According to r2SCAN meta-GGA, Ti4VCo5 (space group P4/mmm) has an interband ε2 (3 eV) of 31 and an interband ε2 (5 eV) of 9.0. At the DFT (PBEsol) level, Ga4Al3Sb4As3 (space group R3m) shows a volume of 26.1 Å³/atom. At the r2SCAN meta-GGA level, SrPt2CuAl (space group I-4m2) shows a width of hyperbolic range of 0.00 eV and a mean interband ε2 from 800 to 2500 nm of 26. According to r2SCAN+U, AgNiF3 (space group R-3c) has a mean spins with what they induce (Ni) of 2 μB. According to r2SCAN meta-GGA, K2CaH3F (space group Immm) has a hole mass (harmonic mean over directions) of 1.733 m_e. According to r2SCAN meta-GGA, Ni2ZnGa (space group Fm-3m) has a reflectance (450 nm) of 31 %, a reflectance (550 nm) of 49 %, a reflectance (633 nm) of 54 % and a reflectance (650 nm) of 56 %. At the r2SCAN meta-GGA level, Ba2Ca6Ir (space group Fm-3m) shows a states at the Fermi level per eV per atom of its element (Ba 5d) of 1.02, a states at the Fermi level per eV per atom of its element (Ca 3d) of 0.43 and a states at the Fermi level per eV per atom of its element (Ir 5d) of 0.083. According to r2SCAN meta-GGA, Sc2Pd3Au2 (space group C2/m) has an energy of formation of -0.85 eV/atom. At the r2SCAN+U level, MgHgNiF6 (space group P-31c) shows a nearest neighbours (Mg–F) of 1.98 Å, a nearest neighbours (Ni–F) of 2.00 Å and a nearest neighbours (Hg–F) of 2.32 Å. According to r2SCAN meta-GGA, Ta2Sn (space group I4/mmm) has a states at the Fermi level of 0.37 per eV per atom. According to r2SCAN+rVV10, Ba2Pt3 (space group Cmce) has a volume of 24.8 Å³/atom. In the lab, unstrained Cu2MnSnS4 (stannite, I-42m) shows a band gap of 1.59 eV (direct). At the HSE06 hybrid DFT level, stannite Cu2MnSnS4 (space group I-42m) (+1.5% biaxial strain in the (110) plane) shows a theoretical band gap of 1.23 eV. According to r2SCAN meta-GGA, La7Ni16 (space group I-42m) has a states at the Fermi level of 0.56 per eV per atom. At the r2SCAN meta-GGA level, TiNbCAs (space group P-6m2) shows a mean Bader charge (Ti) of 1.60 e, a mean Bader charge (Nb) of 1.49 e, a mean Bader charge (C) of -1.93 e and a mean Bader charge (As) of -1.16 e. At the MACE-MPA-0 (machine-learned potential) level, Ni3Co4Ga (space group P4/mmm) (remark: without LO-TO splitting) shows a top optical phonon of 246 cm-1. According to r2SCAN meta-GGA, GaSnAsO6 (space group P-31c) has a hole mass (in the ab plane) of 12 m_e and a hole mass (along c) of 2.0 m_e. At the r2SCAN meta-GGA level, AlRuO4 (space group P21/c) shows a theoretical least direct gap of 0.57 eV. According to r2SCAN meta-GGA, CaSiO3 (space group Imma) has a hole mass (along a) of 0.83 m_e, a hole mass (along c) of 0.98 m_e and a hole mass (along b) of 7.4 m_e. According to r2SCAN+rVV10, HfTiCSb (space group P63mc) has a volume of 16.0 Å³/atom. According to r2SCAN+rVV10 shifted to the HSE06 gap, C4H4N8 (space group P21/c) has a theoretical onset above band gap of 0.06 eV, an onset of direct absorption at 10 per μm of 3.49 eV, a direct absorption at 589 nm of 0.00 per μm and an efficiency of an ideal solar cell 0.5 μm thick by direct absorption of 1.4 %. According to r2SCAN meta-GGA, Bi2ZnO6 (space group P42/mnm) has an energy of formation of -1.05 eV/atom. According to a photodiode's simulation (drift-diffusion, with HSE06's gap and carriers and r2SCAN's spectrum), AgZn2GaO4 (space group I-42m) has a bandwidth-efficiency product of 0.00 GHz and a quantum efficiency at 980 nm of 0.00 %. According to r2SCAN meta-GGA, F as an interstitial at the interface of NiSi(100) on Si(111) (1.3×10¹⁴ per cm²) (remark: another sort of site lies lower; the contact is strongly strained; an idealized interface; this method failed its lab check) has a segregation energy (from the interior of Si) of -1.29 eV, a segregation energy (from the interior of NiSi) of -2.81 eV and a partition energy (inside NiSi less inside Si) of 1.52 eV. At the r2SCAN+U level, AgV(SO4)2 (space group R-3) shows a field gradient Vzz (Ag) of 4.14 ×10²¹ V/m², a field gradient's asymmetry (Ag) of 0.00, a field gradient Vzz (V) of 7.33 ×10²¹ V/m², a field gradient's asymmetry (V) of 0.00, a quadrupole coupling size (V) of 9.21 MHz and a highest NQR line (V) of 1.97 MHz. According to r2SCAN meta-GGA, Sc3Rh2 (space group P-3m1) (on the lattice of Sc3Pt2) has a density of states within about 0.2 eV of the Fermi level of 0.745 states/eV per atom, a Drude plasma energy (mean over directions) of 3.700 eV, a Drude plasma energy (in the basal plane) of 3.317 eV, a Drude plasma energy (along c) of 4.366 eV, a resistivity times mean free path, ρλ (mean over directions) of 14.95 10⁻¹⁶ Ω m² and a resistivity times mean free path, ρλ (in the basal plane) of 19.06 10⁻¹⁶ Ω m². At the PBEsol0 level, Br substituting for S (site 3 of 4) in HfZrS2Se2 (space group P3m1) (1 in 12) (remark: doubtful) shows a theoretical widest gap near the Fermi level of 0.849 eV, a net spin moment of the cell of 0.500 μB and a largest spin moment on one atom of 0.102 μB. According to r2SCAN+U, Ba2Co2F11 (space group P32) has an energy above hull of 137 meV/atom and a density of 4.32 g/cm³. At the r2SCAN meta-GGA level, Nb3Rh (space group Pm-3n) (+0.75% biaxial strain in the (001) plane) (remark: without LO-TO splitting) shows a top optical phonon of 300 cm-1. According to r2SCAN meta-GGA, BaCaCuZn4Ge3 (space group P-4m2) (+3% biaxial strain in (001), no Poisson relaxation) has a density of states within about 0.4 eV of the Fermi level of 0.327 states/eV per atom, an energy relative to the unstrained cell of 14.35 meV/atom and a mean in-plane stress, positive in tension of 3.589 GPa. At the r2SCAN+rVV10 with HSE06 band edges level, a trigonal CaMg2N2(0001)/hexagonal MoTe2(0001) heterostructure shows a valence offset (film less substrate) of 0.542 eV and a conduction offset (film less substrate) of 2.64 eV. According to r2SCAN meta-GGA, strontium zirconate (SrZrO3) (space group Imma) has a mean electron mass of 0.66 m_e. At the r2SCAN meta-GGA level, SrMgAuZn2 (space group Imm2) shows a mean Bader basin volume (Sr) of 19.6 Å³, a mean Bader basin volume (Mg) of 7.8 Å³, a mean Bader basin volume (Au) of 33.9 Å³ and a mean Bader basin volume (Zn) of 24.3 Å³.